Computed values

cubic perovskite NaBeH3 by r²SCAN -> density 1.58 g/cm³, cohesive energy 2.49 eV/atom
hexagonal Pr2Ni17 (P63/mmc, No. 194) by r²SCAN -> density 8.84 g/cm³, energy above competing phases 17 meV/atom, states at Fermi level 0.96 per eV per atom
rhombohedral ScAsO3 (R3m, No. 160) by r²SCAN+D4 -> density 3.88 g/cm³
KLa2NbO6 (C2/m) by r²SCAN -> density 5.32 g/cm³, cohesive energy 6.51 eV/atom
cubic cesium bismuthide (Fm-3m, No. 225) by r²SCAN+rVV10 -> density 5.14 g/cm³, energy above competing phases -106 meV/atom; vs observed: density 4.92 g/cm³ (β)
tetragonal Ac2NiFeO6 (I4/m, No. 87) by r²SCAN+U -> density 8.97 g/cm³, energy above competing phases 5 meV/atom, states at Fermi level 0.11 per eV per atom
AgZnVO4 (Pc) by GGA-PBEsol -> density 4.57 g/cm³
cesium silver antimony iodide double perovskite by r²SCAN -> density 4.79 g/cm³, energy above competing phases 19 meV/atom, cohesive energy 2.39 eV/atom
Cs2MgTiSe4 (Fddd) by GGA-PBE -> density 3.59 g/cm³, energy above competing phases -21 meV/atom, cohesive energy 3.64 eV/atom
hexagonal ScNbGe (P-62m, No. 189) by r²SCAN -> density 6.18 g/cm³, energy above competing phases 160 meV/atom, cohesive energy 5.34 eV/atom, states at Fermi level 0.74 per eV per atom
LiTaNb2Se6 (P6322) by r²SCAN+rVV10 -> density 6.73 g/cm³, energy above competing phases -15 meV/atom, cohesive energy 5.07 eV/atom, states at Fermi level 0.54 per eV per atom
monoclinic potassium hypochromate (C2, No. 5) by r²SCAN+U -> density 2.58 g/cm³
tetragonal BaB2C2 (I4/mcm, No. 140) by r²SCAN -> density 4.57 g/cm³, cohesive energy 6.23 eV/atom, states at Fermi level 0.036 per eV per atom
trigonal Ti2Nb2S7 (P3m1, No. 156) by r²SCAN -> density 3.89 g/cm³, energy above competing phases 95 meV/atom, cohesive energy 5.26 eV/atom, states at Fermi level 0.56 per eV per atom
LiCo2CrO4 (P2/c) by r²SCAN+U -> density 5.43 g/cm³, energy above competing phases 36 meV/atom
monoclinic La2MgZrO6 (P21/c, No. 14) by GGA-PBE -> density 6.01 g/cm³, energy above competing phases 17 meV/atom, cohesive energy 6.79 eV/atom
monoclinic rhenium tetrafluoride (P2/c, No. 13) by r²SCAN -> density 5.91 g/cm³, energy above competing phases 81 meV/atom, cohesive energy 4.34 eV/atom; vs observed: ReF4 (tetragonal): density 7.49 g/cm³ (298 K)
tetragonal CuIn2 (P4/mmm, No. 123) by GGA-PBEsol -> density 8.14 g/cm³, states at Fermi level 0.30 per eV per atom
Sc3RhSi3 (C2/m) by r²SCAN -> density 4.40 g/cm³, energy above competing phases 18 meV/atom, cohesive energy 5.50 eV/atom, states at Fermi level 0.48 per eV per atom
cubic MgAuIn (F-43m, No. 216) by r²SCAN -> density 8.31 g/cm³, energy above competing phases -37 meV/atom, cohesive energy 2.97 eV/atom, states at Fermi level 0.38 per eV per atom
monoclinic Sr2NbMoO6 (P21/c, No. 14) by r²SCAN -> density 5.89 g/cm³, energy above competing phases 1 meV/atom, cohesive energy 6.19 eV/atom
Gd2CICl (P3m1) by r²SCAN+rVV10 -> density 6.47 g/cm³, cohesive energy 5.25 eV/atom
tetragonal BaPaUO6 (P4/nmm, No. 129) by r²SCAN -> density 7.25 g/cm³, energy above competing phases 26 meV/atom, cohesive energy 7.08 eV/atom
tetragonal EuRh2Be2 (I4/mmm, No. 139) by GGA-PBE -> density 8.06 g/cm³, energy above competing phases 117 meV/atom, cohesive energy 4.57 eV/atom, states at Fermi level 1.19 per eV per atom
orthorhombic cesium peroxide (Immm, No. 71) by r²SCAN -> density 4.70 g/cm³, energy above competing phases -84 meV/atom, cohesive energy 2.91 eV/atom; vs observed: density 4.74 g/cm³ (powder, X-ray density)
tetragonal Th2USb2As3 (P4/nmm, No. 129) by r²SCAN -> density 9.12 g/cm³, energy above competing phases 9 meV/atom, cohesive energy 5.04 eV/atom, states at Fermi level 0.32 per eV per atom
C11b Cr2Al (I4/mmm) by GGA-PBE -> density 5.67 g/cm³, energy above competing phases -53 meV/atom, cohesive energy 4.03 eV/atom, states at Fermi level 0.29 per eV per atom; vs observed: density 5.633 g/cm³ (X-ray)
orthorhombic titanium trihydride (Pnnm, No. 58) by r²SCAN -> density 3.68 g/cm³, cohesive energy 3.16 eV/atom, states at Fermi level 0.345 per eV per atom
monoclinic cobalt hydroxyphosphate (Cc, No. 9) by r²SCAN -> density 4.07 g/cm³, cohesive energy 4.89 eV/atom
tetragonal TaMoO4 (I41md, No. 109) by r²SCAN+U -> density 7.85 g/cm³, energy above competing phases -47 meV/atom
monoclinic Li5SiN3 (C2/m, No. 12) by GGA-PBE -> density 2.14 g/cm³, cohesive energy 3.93 eV/atom; vs observed: Li5SiN3 (cubic, Ia-3): density 2.21 g/cm³ (X-ray)
Pt2Ge (P63/mmc) by GGA-PBEsol -> density 16.74 g/cm³, mean distance to the nearest neighbour 2.568 Å, lattice constant a 4.202 Å, lattice constant c 6.003 Å, mean distance from the Pt site to its first shell of neighbours 2.825 Å